r²SCAN gives monoclinic CuGeO$_3$ (copper germanate) in P2$_1$/c, monoclinic (temp. 600 K) a frequency below which phonons contribute 50% of κ$_L$ of 81 cm-1 and a frequency below which phonons contribute 90% of κ$_L$ of 235 cm-1.